{"compound": "Sc2FeAlC", "space_group": "P4/mmm", "system": "at 6 GPa", "method": "r²SCAN", "volume strain εV [%]": -4.125}
{"compound": "Sc3C2", "space_group": "R-3m", "system": "at 15 GPa", "method": "r²SCAN", "volume strain εV [%]": -14.04}
{"compound": "BaFeRhO6", "space_group": "#149", "system": "P = 4.5 GPa", "method": "GGA-PBEsol", "remark": "doubtful", "volume strain εV [%]": -4.466}
{"compound": "Ti5Te4", "space_group": "#87", "system": "P = 0.5 GPa", "method": "r²SCAN", "volume strain εV [%]": -0.708}
{"compound": "Tl2ZrF6", "space_group": "#164", "system": "P = 7.5 GPa", "method": "r²SCAN", "volume strain εV [%]": -14.30}
{"compound": "aluminum chloride", "space_group": "#148", "system": "P = 4.5 GPa", "method": "HSE06+D3", "volume strain εV [%]": -15.14}
{"compound": "K2BaSnI6", "space_group": "R3", "system": "at 2 GPa", "method": "HSE", "volume strain εV [%]": -11.62}